Simulation summary

Task: estimate the G0W0+BSE result for SrNiF6 [R-3, no. 148].
Answer: energy of the lowest bright exciton 3.111 eV

Q: What does HSE06+BSE give for CaRhO6I [P312, no. 149] (in the unit cell of BaRhO6I)?
A: The energy of the lowest bright exciton is 2.229 eV.

Q: What does HSE06+BSE give for K2NiH4 [I4/mmm, no. 139]?
A: The energy of the lowest bright exciton is 1.716 eV.

Q: What does HSE06+BSE give for AsRhF6 [R-3]?
A: The energy of the lowest bright exciton is 3.067 eV.

Q: What does HSE06+BSE give for RbPtO6I [P-31c, no. 163]?
A: The energy of the lowest bright exciton is 3.225 eV.

Task: estimate the G0W0+BSE result for RuO4 [C2/c] (-1% biaxial strain in the (100) plane).
Answer: energy of the lowest bright exciton 3.744 eV